First-principles data

DFT-r2SCAN gives the S interstitial in SrNb4O6 (P4/mmm, No. 123) (remark: with one O atom pushed out of its site) a volume occupied by a single inserted S atom of 18.7 Å³. DFT-r2SCAN gives Ca3Ag(CO3)4 (C2, No. 5) a computed energy gap of 0.00 eV. DFT-r2SCAN gives Y2Rh12Si7 (P-3, No. 147) a C11 of 323 GPa, a C12 of 153 GPa, a C13 of 159 GPa, a C33 of 275 GPa, a C44 of 125 GPa and a C14 of -2.3 GPa. DFT-HSE06 predicts that borane-ammonia complex (Cmc21, No. 36) has a computed energy gap of 7.43 eV.